DFT results

Calculations on BiAsSe$_3$ in #160 with HSE06+SOC yield an intrinsic S$_{aa}$(300 K) of -287 uV/K, an intrinsic S$_{aa}$(600 K) of -163 uV/K, an intrinsic S$_{aa}$(900 K) of -124 uV/K, an undoped c-axis Seebeck coefficient at 600 K of 139 uV/K and an undoped c-axis Seebeck coefficient at 900 K of 170 uV/K.
Calculations on BaBi$_2$O$_5$ in #63 with HSE06+SOC yield an intrinsic S$_{aa}$(300 K) of 79 uV/K, an intrinsic S$_{aa}$(600 K) of 17 uV/K, an intrinsic S$_{aa}$(900 K) of 7 uV/K, a Seebeck tensor component S$_{bb}$ at room temperature without doping of -83 uV/K, a Seebeck tensor component S$_{bb}$ at 600 K without doping of -39 uV/K and a Seebeck tensor component S$_{bb}$ at 900 K without doping of -23 uV/K.
With HSE06+SOC, we obtain for ZnIn$_2$GeN$_4$ in #121 a thermopower S (undoped, T = 900 K) of -623 uV/K.
Calculations on KPd2O3 in R-3m with HSE06+SOC yield a thermopower S (undoped, T = 900 K) of 230 uV/K.
With HSE06+SOC, we obtain for Ca3Cu2Zn2As4 in P-3m1 an intrinsic S$_{aa}$(300 K) of 217 uV/K, an intrinsic S$_{aa}$(600 K) of 144 uV/K, an intrinsic S$_{aa}$(900 K) of 111 uV/K, an undoped c-axis Seebeck coefficient at 600 K of -218 uV/K and an undoped c-axis Seebeck coefficient at 900 K of -302 uV/K.
Calculations on Cu$_2$HfTe$_3$ in #12 with r2SCAN+SOC (remark: The undoped crystal's own electrons and holes change the coefficient by 10 μV/K or more up to 10¹⁹ per cm³ at 300 K, up to 10¹⁹ at 600 K and up to 10²⁰ at 900 K, and the second set's often at heavier doping and lower temperature too. Those values, of which some even have their sign reversed, hang on the gap, and on giving electrons and holes the same relaxation time. r2SCAN usually makes a gap too narrow. HSE06 gives these bands a gap of 0.41 eV) yield a S (undoped, highest-σ direction, 300 K) of 49 uV/K, a S (undoped, highest-σ direction, 900 K) of -30 uV/K, a zero-doping Seebeck coefficient at room temperature in the second most conductive principal direction of 150 uV/K and a zero-doping Seebeck coefficient at 600 K in the second most conductive principal direction of 9 uV/K.
Calculations on ZrS2 in R-3m with HSE06+SOC yield a thermopower S (undoped, T = 900 K) of -147 uV/K.
Calculations on Ag$_2$MgGeS$_4$ in #31 with r2SCAN+SOC yield an intrinsic S$_{aa}$(900 K) of -366 uV/K, a Seebeck tensor component S$_{bb}$ at 900 K without doping of -776 uV/K and an undoped c-axis Seebeck coefficient at 900 K of -764 uV/K.
Calculations on HgCdTeSe in #160 with HSE06+SOC yield an intrinsic S$_{aa}$(300 K) of -72 uV/K, an intrinsic S$_{aa}$(600 K) of -48 uV/K, an intrinsic S$_{aa}$(900 K) of -40 uV/K, an undoped c-axis Seebeck coefficient at room temperature of -243 uV/K, an undoped c-axis Seebeck coefficient at 600 K of -195 uV/K and an undoped c-axis Seebeck coefficient at 900 K of -181 uV/K.
Calculations on CuInS$_2$ in #33 with r2SCAN+SOC (remark: The undoped crystal's own electrons and holes change the coefficient by 10 μV/K or more up to 10¹⁹ per cm³ at 600 K and up to 10²⁰ at 900 K, and the second set's often at heavier doping and lower temperature too. Those values, of which some even have their sign reversed, hang on the gap, and on giving electrons and holes the same relaxation time. r2SCAN usually makes a gap too narrow. HSE06 gives these bands a gap of 1.21 eV) yield an intrinsic S$_{aa}$(300 K) of -555 uV/K, an intrinsic S$_{aa}$(600 K) of -267 uV/K, an intrinsic S$_{aa}$(900 K) of -182 uV/K, a Seebeck tensor component S$_{bb}$ at room temperature without doping of -546 uV/K, a Seebeck tensor component S$_{bb}$ at 600 K without doping of -267 uV/K and a Seebeck tensor component S$_{bb}$ at 900 K without doping of -185 uV/K.
With HSE06+SOC, we obtain for CuInTeS in #160 a thermopower S (undoped, T = 300 K) of -23 uV/K, a thermopower S (undoped, T = 600 K) of -30 uV/K and a thermopower S (undoped, T = 900 K) of -31 uV/K.
Calculations on wurtzite ZnO in P63mc with r2SCAN+SOC (remark: The undoped crystal's own electrons and holes change the coefficient by 10 μV/K or more up to 10¹⁸ per cm³ at 900 K, and the second set's often at heavier doping and lower temperature too. Those values hang on the gap, and on giving electrons and holes the same relaxation time. r2SCAN usually makes a gap too narrow. HSE06 gives these bands a gap of 2.52 eV) yield a thermopower S (undoped, T = 900 K) of -544 uV/K.
Calculations on Zn$_4$InAs$_3$ in #166 with r2SCAN+SOC (remark: The undoped crystal's own electrons and holes change the coefficient by 10 μV/K or more up to 10²¹ per cm³ at 300 K, up to 10²¹ at 600 K and up to 10²¹ at 900 K, and the second set's often at heavier doping and lower temperature too. Those values, of which some even have their sign reversed, hang on the overlap, and on giving electrons and holes the same relaxation time. r2SCAN can close a real gap. HSE06 gives these bands no gap) yield an intrinsic S$_{aa}$(300 K) of -8 uV/K, an intrinsic S$_{aa}$(600 K) of -16 uV/K, an intrinsic S$_{aa}$(900 K) of -24 uV/K, an undoped c-axis Seebeck coefficient at room temperature of -4 uV/K, an undoped c-axis Seebeck coefficient at 600 K of -7 uV/K and an undoped c-axis Seebeck coefficient at 900 K of -10 uV/K.
With HSE06+SOC, we obtain for SrCdBi$_2$ in #139 a thermopower S (undoped, T = 300 K) of -107 uV/K, a thermopower S (undoped, T = 600 K) of -91 uV/K and a thermopower S (undoped, T = 900 K) of -80 uV/K.
With HSE06+SOC, we obtain for SrCaMg$_2$Sn$_2$ in #156 an intrinsic S$_{aa}$(300 K) of -38 uV/K, an intrinsic S$_{aa}$(600 K) of -64 uV/K, an intrinsic S$_{aa}$(900 K) of -80 uV/K, an undoped c-axis Seebeck coefficient at room temperature of 10 uV/K, an undoped c-axis Seebeck coefficient at 600 K of 21 uV/K and an undoped c-axis Seebeck coefficient at 900 K of 31 uV/K.
With HSE06+SOC, we obtain for wurtzstannite Cu$_2$ZnSnS$_4$ an intrinsic S$_{aa}$(900 K) of -356 uV/K, a Seebeck tensor component S$_{bb}$ at 900 K without doping of -483 uV/K and an undoped c-axis Seebeck coefficient at 900 K of -514 uV/K.
With r2SCAN+SOC, we obtain for Bi2TeI in R-3m (remark: The undoped crystal's own electrons and holes change the coefficient by 10 μV/K or more up to 10²⁰ per cm³ at 300 K, up to 10²⁰ at 600 K and up to 10²¹ at 900 K, and the second set's often at heavier doping and lower temperature too. Those values, of which some even have their sign reversed, hang on the overlap, and on giving electrons and holes the same relaxation time. r2SCAN can close a real gap. HSE06 gives these bands no gap) an intrinsic S$_{aa}$(300 K) of -14 uV/K.
Calculations on SrCuBi in P63/mmc with r2SCAN+SOC (remark: The undoped crystal's own electrons and holes change the coefficient by 10 μV/K or more up to 10¹⁹ per cm³ at 300 K, up to 10²⁰ at 600 K and up to 10²⁰ at 900 K, and the second set's often at heavier doping and lower temperature too. Those values, of which some even have their sign reversed, hang on the overlap, and on giving electrons and holes the same relaxation time. r2SCAN can close a real gap) yield an intrinsic S$_{aa}$(300 K) of -25 uV/K, an intrinsic S$_{aa}$(600 K) of -18 uV/K, an intrinsic S$_{aa}$(900 K) of -15 uV/K, an undoped c-axis Seebeck coefficient at room temperature of -66 uV/K, an undoped c-axis Seebeck coefficient at 600 K of -74 uV/K and an undoped c-axis Seebeck coefficient at 900 K of -73 uV/K.
Calculations on Ti$_3$Ni$_4$Sb$_4$ in #121 with r2SCAN+SOC (remark: The undoped crystal's own electrons and holes change the coefficient by 10 μV/K or more up to 10¹⁸ per cm³ at 600 K and up to 10²⁰ at 900 K, and the second set's often at heavier doping and lower temperature too. Those values, of which some even have their sign reversed, hang on the gap, and on giving electrons and holes the same relaxation time. HSE06 gives these bands a gap of 0.81 eV) yield an intrinsic S$_{aa}$(600 K) of 193 uV/K, an intrinsic S$_{aa}$(900 K) of 25 uV/K, an undoped c-axis Seebeck coefficient at 600 K of -425 uV/K and an undoped c-axis Seebeck coefficient at 900 K of -247 uV/K.
Calculations on AgP$_{15}$ in #2 with HSE06+SOC yield a S (undoped, highest-σ direction, 900 K) of 324 uV/K, a zero-doping Seebeck coefficient at 900 K in the second most conductive principal direction of 187 uV/K and an undoped Seebeck coefficient along the third-best conducting direction at 900 K of -808 uV/K.
Calculations on BaHgS$_2$ in #26 with r2SCAN+SOC yield a thermopower S (undoped, T = 900 K) of -594 uV/K.
Calculations on BaAgBi in #194 with r2SCAN+SOC (remark: The undoped crystal's own electrons and holes change the coefficient by 10 μV/K or more up to 10¹⁹ per cm³ at 300 K, up to 10¹⁹ at 600 K and up to 10²⁰ at 900 K, and the second set's often at heavier doping and lower temperature too. Those values, of which some even have their sign reversed, hang on the overlap, and on giving electrons and holes the same relaxation time. r2SCAN can close a real gap) yield an intrinsic S$_{aa}$(300 K) of -23 uV/K, an intrinsic S$_{aa}$(600 K) of -48 uV/K, an intrinsic S$_{aa}$(900 K) of -57 uV/K, an undoped c-axis Seebeck coefficient at room temperature of -20 uV/K, an undoped c-axis Seebeck coefficient at 600 K of -36 uV/K and an undoped c-axis Seebeck coefficient at 900 K of -18 uV/K.
Calculations on CsAu$_3$Se$_2$ in #164 with r2SCAN+SOC yield an intrinsic S$_{aa}$(900 K) of -180 uV/K and an undoped c-axis Seebeck coefficient at 900 K of -581 uV/K.
With r2SCAN+SOC, we obtain for BiAuOS in C2/m (remark: The undoped crystal's own electrons and holes change the coefficient by 10 μV/K or more up to 10²⁰ per cm³ at 300 K, up to 10²⁰ at 600 K and up to 10²⁰ at 900 K, and the second set's often at heavier doping and lower temperature too. Those values hang on the overlap, and on giving electrons and holes the same relaxation time. r2SCAN can close a real gap. HSE06 gives these bands a gap of 0.03 eV) a S (undoped, highest-σ direction, 300 K) of 99 uV/K, a S (undoped, highest-σ direction, 600 K) of 125 uV/K, a S (undoped, highest-σ direction, 900 K) of 130 uV/K, a zero-doping Seebeck coefficient at room temperature in the second most conductive principal direction of -37 uV/K, a zero-doping Seebeck coefficient at 600 K in the second most conductive principal direction of -61 uV/K and a zero-doping Seebeck coefficient at 900 K in the second most conductive principal direction of -76 uV/K.